Computed values

[r²SCAN+U] LuWO4 (P2/c): distance to the next valence band of its spin = 2.59 eV
[r²SCAN+U+rVV10] Cl6MnRbSb (P312): distance to the next valence band of its spin = 0.00 eV